tetragonal LiTi2 in #139 / r2SCAN+SOC / volume of the conventional unit cell (6 atoms): 110.9 Å³
Al3B2As5 in I-4m2 / DFT-PBEsol / cell volume V: 376.4 Å³ / number of formula units Z: 2
cubic CdSe in #216 / PET-MAD-S 1.6+D3(BJ) (machine-learned potential) / cell volume: 226.9 Å³ / number of formula units Z: 4
half-Heusler NiSnTi in #216 / DFT-HSE06 / unit-cell volume: 203.8 Å³ / number of formula units Z: 4 / volume per atom: 16.98 Å³